DFT results

Compound  Space group  Method  Result  observed
tetragonal BaNb7O9  P4/mmm  r²SCAN  specific heat at 300 K 0.373 J/(g K); electrons part of heat capacity 3 J/(mol K)  -
monoclinic ScNiPd  C2/m  r²SCAN  energy above hull 102 meV/atom; cohesive energy 4.86 eV/atom; states at Fermi level 0.40 per eV per atom; unenhanced Sommerfeld coefficient 2.85 mJ/(mol K²); density 7.78 g/cm³  -
orthorhombic Mo2RhCu  Pmmm  r²SCAN  lowest optical phonon at the zone centre (negative if imaginary) 116.4 cm⁻¹; mean linear thermal expansion coefficient at 300 K 8.036 10⁻⁶/K; mean Grüneisen parameter at 300 K 2.173; heat capacity at constant pressure at 300 K 97.20 J/(mol K); entropy at 298.15 K 127.16 J/(mol K)  -
hexagonal Zr6RhGa2  P-62m  r²SCAN  energy above hull 12 meV/atom; cohesive energy 5.57 eV/atom; states at Fermi level 1.12 per eV per atom; unenhanced Sommerfeld coefficient 23.76 mJ/(mol K²); density 7.16 g/cm³  -
Hf2VS5Te  P3m1  PBEsol+DMFT  electronic heat capacity coefficient γ 59.418 mJ/(mol K²)  -
orthorhombic KNa2OsO5  Immm  r²SCAN  energy above hull 45 meV/atom; cohesive energy 4.34 eV/atom; states at Fermi level 0.17 per eV per atom; unenhanced Sommerfeld coefficient 3.69 mJ/(mol K²); density 4.86 g/cm³; formation energy with spin-orbit coupling -1.534 eV/atom  -
orthorhombic CaGa  Cmcm  r²SCAN  vibrational entropy (50 K) 9.2 J/(mol K); vibrational entropy (100 K) 28.2 J/(mol K); vibrational entropy (200 K) 57.2 J/(mol K); vibrational entropy (298 K) 76.0 J/(mol K); vibrational entropy (600 K) 110.2 J/(mol K); vibrational entropy (1000 K) 135.6 J/(mol K)  -
triclinic BaAl2ZrO6  P-1  PET-MAD, harmonic, on a structure that the potential relaxed and DFT didn't  ratio of the lowest phonon gap's upper edge to its lower (1 if there is no gap) by a learned potential 1.06; zero-point energy by a learned potential 73.2 meV per atom; vibrational entropy at 298 K by a learned potential 190 J/(mol K)  -
rhombohedral ordered Cs0.125Rb0.5K0.375I  R-3m  r²SCAN+rVV10  isochoric heat capacity (50 K) 36.6 J/(mol K); isochoric heat capacity (100 K) 45.8 J/(mol K); isochoric heat capacity (200 K) 48.8 J/(mol K); isochoric heat capacity (298 K) 49.4 J/(mol K); isochoric heat capacity (600 K) 49.8 J/(mol K); isochoric heat capacity (1000 K) 49.8 J/(mol K)  -
tetragonal Mg3Ag4Al  I4/mmm  r²SCAN  energy above hull 0.0 meV/atom; cohesive energy 2.71 eV/atom; states at Fermi level 0.21 per eV per atom; unenhanced Sommerfeld coefficient 4.00 mJ/(mol K²); density 6.33 g/cm³  -
orthorhombic ZrNi  Pnma  r²SCAN  energy above hull 11 meV/atom; cohesive energy 5.62 eV/atom; states at Fermi level 0.58 per eV per atom; unenhanced Sommerfeld coefficient 2.76 mJ/(mol K²); density 7.52 g/cm³  ZrNi (B33 (CrB type), Cmcm): cohesive energy = 5.88 eV per atom; ZrNi (CrB type, Cmcm): Sommerfeld coefficient = 4 mJ/(mol K²)
monoclinic Mg2Ni3O8  C2/m  r²SCAN+U  isochoric heat capacity (50 K) 13 J/(mol K); isochoric heat capacity (100 K) 56 J/(mol K); isochoric heat capacity (200 K) 156 J/(mol K); isochoric heat capacity (298 K) 222 J/(mol K); isochoric heat capacity (600 K) 292 J/(mol K); isochoric heat capacity (1000 K) 312 J/(mol K)  -